DFT results

| crystal | symmetry | theory | result |
|---|---|---|---|
| LaYAl₂O₆ | Imm2, no. 44 | PBEsol | unit cell volume (Z = 2) 210.1 Å³ |
| GaB₇N₄P₄ | Pmm2, no. 25 | PBE+D3(BJ) | unit cell volume 199.0 Å³; number of formula units Z 1 |
| Mn3Al2Sn | Cmmm | rVV10 | unit cell volume (12 atoms) 174.1 Å³ |
| Pt₃Ni₅ | P4/mmm, no. 123 | r²SCAN | unit cell volume 99.98 Å³; number of formula units Z 1 |